Calculated properties

- orthorhombic TiV$_{2}$SiC$_{4}$ (Pmm2, no. 25): r²SCAN+rVV10 cell volume 91.59 Å³, number of atoms in the cell 8, volume per atom 11.45 Å³
- monoclinic FeMoCo$_{16}$ (C2/m, no. 12): EAM (force field) unit cell volume 411.8 Å³, number of atoms in the cell 36, volume per atom 11.44 Å³
- rhombohedral Ba$_{2}$CuO$_{2}$Cl (R$\bar{3}$m, no. 166): LDA+U conventional cell volume (hexagonal axes) 420.0 Å³, number of formula units Z 3
- trigonal ordered Sn$_{2}$CdS$_{0.5}$Te$_{2.5}$ (P3m1, no. 156): PBEsol volume of the conventional unit cell 340.7 Å³, number of atoms in the cell 12
- cubic ordered Mg$_{0.25}$Cd$_{0.75}$Se (P$\bar{4}$3m, no. 215): LDA unit-cell volume 217.1 Å³, number of atoms in the cell 8
- pyrite-type CdSe2 (Pa-3): r²SCAN unit-cell volume (Z = 4) 298.0 Å³
- trigonal Ta$_{2}$SnS$_{2}$Se$_{4}$ (P3m1, no. 156): rev-vdW-DF2 unit-cell volume (9 atoms) 206.8 Å³
- rhombohedral Sn$_{4}$ZrGe$_{5}$ (R3m, no. 160): MACE-MPA-0 (machine-learned potential) volume of the unit cell (hexagonal axes) 879.0 Å³, number of formula units Z 3, volume per atom 29.30 Å³
- InWO3 (P-1): r²SCAN volume of the unit cell 1284 Å³, number of atoms in the cell 80
- tetragonal Zr$_{2}$HgAl (P4/mmm, no. 123): PET-OMat-S (machine-learned potential) unit cell volume 81.58 Å³, number of atoms in the cell 4
- A15 Ta$_{3}$Si (Pm$\bar{3}$n, no. 223): PET-OMat-S (machine-learned potential) unit cell volume (8 atoms) 135.0 Å³
- tetragonal Ag$_{2}$PdH$_{4}$ (I4/mmm, no. 139): PBE unit cell volume (14 atoms) 152.4 Å³
- monoclinic BaCaCdGa$_{2}$GeO$_{8}$ (Pc, no. 7): r²SCAN cell volume 407.1 Å³, number of formula units Z 2, volume per atom 14.54 Å³
- Y2AlS (Cmcm): r²SCAN cell volume V 369.6 Å³, number of atoms in the cell 16
- Ba2SrAu3In9 (Fmm2): PET-MAD-S 1.6 (machine-learned potential) unit cell volume 1643 Å³, number of formula units Z 4
- cubic AgInCr$_{4}$Te$_{8}$ (F$\bar{4}$3m, no. 216): r²SCAN+rVV10 cell volume 1548 Å³, number of atoms in the cell 56